Computed values

## LiFe(AsO4)(OH) (P-1, No. 2)
r2SCAN+U results
unit cell volume (Z = 2): 187.7 Å³
volume per atom: 10.43 Å³

## Pt2AuGa2 (P4/mbm, No. 127)
PBEsol results
unit-cell volume (Z = 2): 154.7 Å³

## SbGaN2 (R-3m, No. 166)
SevenNet-0 (machine-learned potential) results
volume of the unit cell (hexagonal axes): 149.6 Å³
number of formula units Z: 3

## Mn2Ni5As3 (Cmc2_1, No. 36)
r2SCAN results
unit-cell volume (40 atoms): 518.0 Å³

## Li7Mg5Ni4Ag2 (Cm, No. 8)
r2SCAN results
unit cell volume (36 atoms): 541.8 Å³

## Mg2Ge2PBi3 (C2, No. 5)
AM05 results
unit-cell volume: 498.2 Å³
number of formula units Z: 2

## NiPt3 (P4/mmm)
OFR2 results
remark: not the ground state
unit cell volume: 56.12 Å³
number of atoms in the cell: 4

## Cs2CuScBr6 (Fm-3m, No. 225)
r2SCAN+rVV10 results
volume of the unit cell: 1206 Å³
number of atoms in the cell: 40

## zinc-blende BP (F-43m, No. 216)
PBE results
unit cell volume: 94.12 Å³
number of formula units Z: 4
volume per atom: 11.77 Å³

## Zr3Se2SH3Cl3 (Cm, No. 8)
rVV10 results
cell volume (Z = 2): 433.8 Å³

## Np2Rh2In (P4/mbm, No. 127)
rVV10 results
unit-cell volume (Z = 2): 217.4 Å³

## Ti2Nb2CN (P3m1)
PBEsol results
cell volume: 78.18 Å³
number of formula units Z: 1

## Lu2CoRu5B4 (Cmmm, No. 65)
PBEsol results
cell volume: 295.8 Å³
number of formula units Z: 2

## C11H15N5OS2 (P-1)
r2SCAN+rVV10 results
unit-cell volume (Z = 2): 673.9 Å³
volume per atom: 9.910 Å³

## Ag4Fe2Cr2O11 (P321, No. 150)
r2SCAN+rVV10 results
unit cell volume (Z = 1): 333.8 Å³

## ordered In0.4Al0.6As (R3m, No. 160)
GFN1-xTB (tight binding) results
volume of the conventional unit cell (hexagonal axes, 30 atoms): 708.8 Å³
volume per atom: 23.63 Å³

## Ca5Ga4Ge (P4/mmm, No. 123)
PBEsol results
unit-cell volume (Z = 1): 235.0 Å³

## tetragonal BaTiO3 (P4mm)
rigid-ion Morse (force field) results
remark: doubtful
conventional cell volume: 64.13 Å³
number of atoms in the cell: 5

## Hf3Rh2CoAl3 (P-62m, No. 189)
r2SCAN results
unit cell volume: 145.9 Å³
number of formula units Z: 1

## Co2Fe2PdPtNi2 (P2/m, No. 10)
r2SCAN results
cell volume (Z = 1): 98.81 Å³

## VRu2Ga (Pm-3m, No. 221)
PBEsol results
volume of the unit cell (16 atoms): 212.2 Å³

## Li3PS4 (I-42m, No. 121)
r2SCAN+rVV10 results
unit cell volume: 307.5 Å³
number of atoms in the cell: 16

## tetragonal BaO2 (I4/mmm)
PBEsol results
unit-cell volume: 96.18 Å³
number of atoms in the cell: 6

## Ni4AgS8 (F-43m, No. 216)
PET-OMat-S (machine-learned potential) results
cell volume V (Z = 4): 917.9 Å³

## Ra2US6 (P4_2/nmc, No. 137)
r2SCAN+rVV10 results
unit cell volume (Z = 2): 488.5 Å³
volume per atom: 27.14 Å³

## BSi2As (I-42d, No. 122)
r2SCAN results
unit cell volume (16 atoms): 259.7 Å³

## CsKAsF6 (P3m1)
MS-PBEl results
unit cell volume: 185.3 Å³
number of formula units Z: 1
volume per atom: 20.59 Å³

## Al3B2P4As (Cm, No. 8)
r2SCAN results
unit-cell volume: 341.1 Å³
number of atoms in the cell: 20

## V5Au (Cmmm, No. 65)
MACE-MPA-0 (machine-learned potential) results
cell volume V (12 atoms): 169.0 Å³

## ordered MgTe0.5S0.5 (Cm, No. 8)
SCAN+rVV10 results
volume of the unit cell (16 atoms): 437.0 Å³

## ordered Cd0.5Zn0.5Se (Cm, No. 8)
PBEsol results
unit cell volume (16 atoms): 403.3 Å³
volume per atom: 25.21 Å³

## Cs2Pt (P6_3/mmc, No. 194)
PBE results
cell volume V: 244.0 Å³
number of formula units Z: 2